Q: What does r2SCAN give for rhombohedral La4PtAgAu2 (space group R-3m)?
A: The mean Bader basin volume (La) is 22.7 Å³, the mean Bader basin volume (Pt) is 31.2 Å³, the mean Bader basin volume (Ag) is 27.5 Å³ and the mean Bader basin volume (Au) is 30.9 Å³.

Q: What does r2SCAN give for cubic HfWCr4 (space group F-43m)?
A: The mean Bader basin volume (Hf) is 12.8 Å³, the mean Bader basin volume (W) is 19.2 Å³ and the mean Bader basin volume (Cr) is 12.6 Å³.

Task: estimate the r2SCAN result for orthorhombic Sc7In3N2 (space group Cmmm).
Answer: mean Bader basin volume (Sc) 12.1 Å³, mean Bader basin volume (In) 36.2 Å³ and mean Bader basin volume (N) 14.7 Å³

Task: estimate the r²SCAN+U+rVV10 result for C4H8CrO5 (space group C2/c).
Answer: mean Bader basin volume (Cr) 10.0 Å³, mean Bader basin volume (H) 5.3 Å³, mean Bader basin volume (C) 7.9 Å³ and mean Bader basin volume (O) 16.1 Å³